Simulation summary

1. Cs2LiLa(BO3)2 (Pbcm): r2SCAN meta-GGA nearest neighbours (B–O) 1.37 Å, nearest neighbours (Li–O) 1.88 Å, nearest neighbours (La–O) 2.46 Å, nearest neighbours (Cs–O) 2.94 Å
2. trigonal Y3RhIn2Al3 (P31m), Si atom occupying an Al lattice site, substitution level 1/9: SG4 density of states within about 0.4 eV of the Fermi level 0.393 states/eV per atom
3. rhombohedral La2MnPt6B (R-3m): r2SCAN meta-GGA quadrupole coupling size (Mn) 72.0 MHz, highest NQR line (Mn) 21.6 MHz, field gradient Vzz (B) -0.15 ×10²¹ V/m², field gradient's asymmetry (B) 0.00, quadrupole coupling size (B) 0.145 MHz, highest NQR line (B) 0.072 MHz
4. rhombohedral Bi2TeS2 (R-3m): HSE06+D3 computed least direct gap 1.77 eV, density 7.40 g/cm³, energy above competing phases 93 meV/atom